First-principles data

Q: What does DFT-r2SCAN give for NaCd4P3 (R-3m, rhombohedral)?
A: The gap slope with pressure is 14.6 meV/GPa, the calculated gap slope with log volume is -0.62 eV, the calculated least direct gap slope with log volume is -0.62 eV and the hydrostatic bulk modulus is 42.7 GPa.

Task: estimate the r2SCAN+rVV10 result for BiB4O6(OH)3 (P-1, triclinic).
Answer: gap slope with pressure 49.1 meV/GPa, calculated gap slope with log volume -1.79 eV, calculated least direct gap slope with log volume -2.03 eV and hydrostatic bulk modulus 36.5 GPa

Q: What does DFT-r2SCAN give for PtScTaO6 (P42nm, tetragonal)?
A: The gap slope with pressure is 6.2 meV/GPa, the calculated gap slope with log volume is -1.40 eV, the calculated least direct gap slope with log volume is -1.98 eV and the hydrostatic bulk modulus is 225 GPa.

Task: estimate the DFT-r2SCAN result for cubic ThP2O7.
Answer: gap slope with pressure 93.2 meV/GPa, calculated gap slope with log volume -10.7 eV, calculated least direct gap slope with log volume -10.6 eV and hydrostatic bulk modulus 115 GPa

Q: What does DFT-r2SCAN give for RhIr(BO3)2 (R-3, rhombohedral)?
A: The gap slope with pressure is 20.3 meV/GPa, the calculated gap slope with log volume is -4.54 eV, the calculated least direct gap slope with log volume is -4.64 eV and the hydrostatic bulk modulus is 223 GPa.

Q: What does r2SCAN+rVV10 give for In2Te3 (Cc)?
A: The gap slope with pressure is 35.1 meV/GPa, the calculated gap slope with log volume is -0.84 eV, the calculated least direct gap slope with log volume is -0.84 eV and the hydrostatic bulk modulus is 24.0 GPa.

Q: What does r2SCAN+rVV10 give for C12H8Cl2N2Pb (C2/c, monoclinic)?
A: The gap slope with pressure is -98.3 meV/GPa, the calculated gap slope with log volume is 1.11 eV, the calculated least direct gap slope with log volume is 1.11 eV and the hydrostatic bulk modulus is 11.3 GPa.

Task: estimate the r2SCAN+rVV10 result for C7H6Br2N4Zn (P21/c, monoclinic).
Answer: gap slope with pressure 62.5 meV/GPa, calculated gap slope with log volume -0.92 eV, calculated least direct gap slope with log volume -0.96 eV and hydrostatic bulk modulus 14.7 GPa

Q: What does DFT-r2SCAN give for KAgF3 (Pnma)?
A: The gap slope with pressure is -59.2 meV/GPa, the calculated gap slope with log volume is 2.80 eV, the calculated least direct gap slope with log volume is 2.15 eV, the log moment slope with log volume is 0.15 and the hydrostatic bulk modulus is 47.2 GPa.

Q: What does r2SCAN+rVV10 give for GaSiTe3 (C2/m, monoclinic)?
A: The gap slope with pressure is -88.5 meV/GPa, the calculated gap slope with log volume is 1.47 eV and the hydrostatic bulk modulus is 16.6 GPa.

Q: What does DFT-r2SCAN give for SrNi2S3 (P41212, tetragonal)?
A: The gap slope with pressure is 43.1 meV/GPa, the calculated gap slope with log volume is -2.56 eV and the hydrostatic bulk modulus is 59.4 GPa.

Q: What does r2SCAN+rVV10 give for C12H8Cl2N4Ni (Fdd2, orthorhombic)?
A: The gap slope with pressure is -123 meV/GPa, the calculated gap slope with log volume is 2.04 eV, the calculated least direct gap slope with log volume is 1.39 eV, the log moment slope with log volume is 0.00 and the hydrostatic bulk modulus is 16.6 GPa.

Task: estimate the DFT-r2SCAN result for Li2CeS3 (C2/c).
Answer: gap slope with pressure 19.8 meV/GPa, calculated gap slope with log volume -0.89 eV, calculated least direct gap slope with log volume -0.93 eV and hydrostatic bulk modulus 45.0 GPa

Task: estimate the DFT-r2SCAN result for Ni2InSeS2 (Cc, monoclinic).
Answer: gap slope with pressure -35.3 meV/GPa, calculated gap slope with log volume 2.20 eV, calculated least direct gap slope with log volume 2.11 eV, log moment slope with log volume 1.49 and hydrostatic bulk modulus 62.3 GPa

Experiment gives BaF2 (Fm-3m) a bulk modulus of 57.6 GPa.
Q: What does DFT-r2SCAN give for BaF2 (P-62m)?
A: The gap slope with pressure is 34.9 meV/GPa, the calculated gap slope with log volume is -2.39 eV, the calculated least direct gap slope with log volume is -2.39 eV and the hydrostatic bulk modulus is 68.4 GPa.

Task: estimate the r2SCAN+U result for ScGa2MoO6 (C2/c, monoclinic).
Answer: gap slope with pressure 13.2 meV/GPa, calculated gap slope with log volume -2.23 eV, calculated least direct gap slope with log volume -1.44 eV, log moment slope with log volume 0.10 and hydrostatic bulk modulus 169 GPa